Simulation summary

1. B2AlNP2 (Imm2): PBEsol conventional cell volume 137.9 Å³, number of atoms in the cell 12, volume per atom 11.49 Å³
2. SrBi2O4 (C2/m, no. 12): r²SCAN+D3(BJ) conventional cell volume 500.4 Å³, number of formula units Z 4, volume per atom 17.87 Å³
3. TaPt (Pm-3m): SCAN conventional cell volume (Z = 1) 32.67 Å³
4. Cs2TlCeF6 (Fm-3m, no. 225): r²SCAN+U conventional cell volume 962.0 Å³, number of formula units Z 4